Simulation summary

## tetragonal Ag₈Ni (space group I4/mmm, #139), Pd substitutional on Ag (PdAg) (next to 10 Ag and 2 Ni), 1 in 24
DFT-r2SCAN results
lattice parameter a: 8.562 Å
length of lattice vector c: 4.024 Å
⟨d⟩ from the doped site to its 12 NNs: 2.829 Å
volume change per atom: -0.629 %